With GFN1-xTB (tight binding), we obtain for ordered W₀.₇₅Mo₀.₂₅S₀.₅Se₁.₅ (space group Pm, monoclinic) a unit cell volume (12 atoms) of 221.8 Å³. Calculations on BeTe (space group P63mc) with r2SCAN meta-GGA yield a volume of the unit cell (Z = 4) of 181.0 Å³. Calculations on Y4S4TeSe (space group C2/m) with DFT (PBEsol) yield a cell volume V (20 atoms) of 558.9 Å³. With MACE-MPA-0 (machine-learned potential), we obtain for intermetallic MnCd₃ (space group P4/mmm, tetragonal) (remark: doubtful: it relaxed to a cell whose proportions differ from the given one's by over 8%) a unit cell volume of 79.97 Å³ and a number of atoms in the cell of 4. With r2SCAN meta-GGA, we obtain for hafnium tantalum niobium carbide (HfTa₂NbC₄) (space group P2/m, monoclinic) a cell volume of 91.61 Å³ and a number of formula units Z of 1. Calculations on cesium neodymium copper telluride (CsNdCuTe₃) (space group Cmcm, orthorhombic) with r2SCAN meta-GGA yield a volume of the conventional unit cell (Z = 4) of 889.7 Å³ and a volume per atom of 37.07 Å³. Calculations on NaAcPb₂SeS₃ (space group Immm, orthorhombic) with DFT (PBEsol) yield a unit-cell volume of 428.1 Å³ and a number of atoms in the cell of 16. With r2SCAN meta-GGA, we obtain for indium tantalum chloride (In₂Ta₃Cl₉) (space group C2/m, monoclinic) a cell volume V of 1464 Å³ and a number of atoms in the cell of 56. Calculations on Y2Co2In (space group C2/c) with DFT (PBEsol) yield a unit cell volume of 383.0 Å³ and a number of formula units Z of 4. With PET-OMat-S (machine-learned potential), we obtain for WMoN (space group Imma) a conventional cell volume of 147.5 Å³, a number of formula units Z of 4 and a volume per atom of 12.30 Å³. With r2SCAN meta-GGA, we obtain for Ni2Al (space group P-3m1) a volume of the unit cell of 67.32 Å³ and a number of formula units Z of 2. With DFT (PBEsol), we obtain for In2O3 (space group Pmma) a unit cell volume of 132.2 Å³ and a number of formula units Z of 2. With SevenNet-l3i5 (machine-learned potential), we obtain for lead telluride (PbTe) (space group P6₃/mmc, hexagonal) a unit cell volume of 141.9 Å³ and a number of atoms in the cell of 4. Calculations on thulium sulfide (Tm₅S₇) (space group C2/m, monoclinic) with r2SCAN meta-GGA yield a unit cell volume (Z = 2) of 520.6 Å³ and a volume per atom of 21.69 Å³. Calculations on TlSb₂Cl₇ (space group P1̄, triclinic) with r2SCAN+rVV10 yield a cell volume V of 579.8 Å³ and a number of atoms in the cell of 20. Calculations on gallium oxide (GaO) (space group I4/mmm, tetragonal) with DFT (PBEsol) yield a unit-cell volume of 109.6 Å³, a number of atoms in the cell of 8 and a volume per atom of 13.70 Å³.